CrMn2Pd (Fm-3m), constrained to the CrMn2Ni lattice by MS-B86bl (remark: doubtful) → net magnetic moment 1.31 μB per atom
BrCs3I2 (P-3m1) by r²SCAN → formation energy -1.96 eV per atom